Simulation summary

Formula; Symmetry; Method; r2SCAN+SOC band gap [eV]
BaLi2Ge; #59; r2SCAN with spin-orbit coupling; 0.00